First-principles data

* CaPt$_{2}$Al$_{4}$ (Pnma, #62): r²SCAN real part of the dielectric function at 633 nm -13, imaginary relative permittivity (2nk) at 633 nm 12
* Lu2O3 (Ia-3): r²SCAN, under hydrostatic pressure bulk modulus B under hydrostatic conditions 164 GPa
* calcite-type FeBO$_{3}$ (R$\bar{3}$c, #167), B 1s: HSE06 VBM-referenced binding energy (BE) 188.06 eV
* TaNb6Ir (Pm-3): r²SCAN g(E$_{F}$) 1.00 per eV per atom
* CrTi3Te6 (R-3): r²SCAN saturation magnetic polarisation J$_{s}$ 0.27 T, electron spin polarisation at ε$_{F}$ 96 %
* BaEu$_{2}$NiO$_{5}$ (Immm, #71), (100) surface, film 3.8 angstroms in thickness: HSE06 largest single-site spin moment (m$_{max}$) 5.992 μ_B
* BaZnSi (P63/mmc), electrons: r²SCAN + spin-orbit coupling (remark: The undoped crystal's own electrons and holes change the coefficient by 10 μV/K or more up to 10²¹ per cm³ at 300 K, up to 10²¹ at 600 K and up to 10²¹ at 900 K, and the second set's often at heavier doping and lower temperature too. Those values, of which some even have their sign reversed, hang on the overlap, and on giving electrons and holes the same relaxation time. r2SCAN can close a real gap. HSE06 gives these bands no gap) maximum power factor divided by relaxation time at 600 K 0.50 ×10¹⁰ W/(m K² s), maximum power factor divided by relaxation time at 900 K 0.90 ×10¹⁰ W/(m K² s)
* GaZrN2 (C2/m): r²SCAN DOS within ~0.4 eV of E$_{F}$ 0.238 states/eV per atom